CuHgO2 (space group C2/m), start: HSE06
functional: spin-polarised G0W0 from HSE06 (with r²SCAN+U's spin-orbit coupling added)
G0W0(HSE06) quasiparticle gap including SOC: 2.99 eV
conduction band edge spin splitting (HSE06+G0W0 with SOC): 0.00 eV
energy of the lowest unoccupied d state above the CBM (G0W0 on HSE06, with SOC): 0.53 eV